Computed values

With DFT (PBE), we obtain for BiAlMn2 (Pmn2_1) a unit cell volume (8 atoms) of 142.3 Å³ and a volume per atom of 17.78 Å³.

Calculations on Nb2YLaO8 (I-4) with SevenNet-l3i5+D3(BJ) (machine-learned potential) yield a unit cell volume (24 atoms) of 320.9 Å³.

With HSE06+D3(BJ), we obtain for TiNBr (R-3m) a unit cell volume (hexagonal axes, Z = 6) of 276.7 Å³ and a volume per atom of 15.37 Å³.

Calculations on TaCs2Br6 (P-3m1) with DFT-LDA yield a unit cell volume of 271.5 Å³, a number of atoms in the cell of 9 and a volume per atom of 30.16 Å³.

Calculations on MgGe2 (R-3m) with r2SCAN+SOC yield a unit cell volume (hexagonal axes, Z = 3) of 186.9 Å³.

Calculations on Ge (Cmcm) with DFT-LDA yield a unit cell volume of 565.5 Å³, a number of atoms in the cell of 24 and a volume per atom of 23.56 Å³.

Calculations on SiSn (P63mc) with DFT (PBEsol) yield a unit cell volume of 108.6 Å³ and a number of atoms in the cell of 4.

Calculations on RuSiO5 (C2/m) with r2SCAN+U yield a unit cell volume of 804.7 Å³, a number of atoms in the cell of 56 and a volume per atom of 14.37 Å³.

With HSE06+D3(BJ), we obtain for ordered VSeBr0.25Cl0.75 (Cm) a unit cell volume (24 atoms) of 496.0 Å³.

Calculations on Hg2TeI2 (Cc) with HSE06 hybrid DFT yield a unit cell volume of 833.6 Å³, a number of formula units Z of 4 and a volume per atom of 41.68 Å³.

With SevenNet-0 (machine-learned potential), we obtain for Co2CO (P-6m2) a unit cell volume (4 atoms) of 35.34 Å³ and a volume per atom of 8.834 Å³.

With r2SCAN meta-GGA, we obtain for Nd2Si2O7 (P21/c) a unit cell volume (Z = 4) of 546.5 Å³.